Simulation summary

B2 FeCo in Pm-3m, No. 221, at a temperature of 600 K | r2SCAN meta-GGA | 50% thermal conductivity accumulation frequency: 186 1/cm | 90% thermal conductivity accumulation frequency: 244 1/cm
Tl2CdSnSe4 in I-42m, No. 121 | optB88-vdW | heat of formation: -0.47 eV per atom
Pd3PtGe2 in Ibam, No. 72 | r2SCAN meta-GGA | heat of formation: -0.47 eV per atom
ZnGa2SnP4 in I-4, No. 82, temperature: 300 | r2SCAN+rVV10 | maximum directional lattice thermal conductivity at 300 K from the Boltzmann transport equation with r2SCAN: 49.55 W m⁻¹ K⁻¹ | isotropic average of the lattice thermal conductivity tensor at 300 K without isotopic disorder (phonon Boltzmann equation, r2SCAN meta-GGA): 55.73 W m⁻¹ K⁻¹ | four-phonon contribution to the total scattering rate of heat-carrying phonons at 300 K (BTE, r2SCAN): 12.2 % | phonon mean-free-path at a normalised accumulated thermal conductivity of 0.5 at 300 K (Peierls–Boltzmann equation, r²SCAN): 513.0 nm | r2SCAN phonon thermal conductivity in the a direction at 300 K from Boltzmann transport theory: 49.55 W m⁻¹ K⁻¹ | κph(300 K) parallel to b from the Peierls–Boltzmann equation at the r²SCAN level: 49.55 W m⁻¹ K⁻¹
VTaP2 in Pmc21, No. 26 | DFT (PBEsol) | bulk modulus K: 177 GPa
Bi3O2S2I in P4nc, No. 104 | HSE06 hybrid DFT | computed Eg: 1.77 eV
Cs3HoNb2O8 in P-3m1, No. 164 | r2SCAN shifted to the HSE06 gap | n∞: 1.80 | ion-clamped dielectric constant: 3.26 | 589 nm refractive index: 1.83 | birefringence Δn at long wavelengths: 0.026 | birefringence value (Δn) at λ = 589 nm: 0.027 | Vd: 41
Y3Zn4Sn2 in C2/m, No. 12 | r2SCAN meta-GGA | reflectivity (450 nm): 46 % | reflectivity (550 nm): 48 % | reflectivity (633 nm): 52 % | reflectivity (650 nm): 52 %